With r2SCAN, we obtain for a configurationally random alloy of Cd₀.₇₃₃Sr₀.₂₆₇CN₂ (#166) a volume per atom of 14.1 Å3/atom. With r2SCAN, we obtain for TaPt (#123) a volume per atom of 16.1 Å3/atom.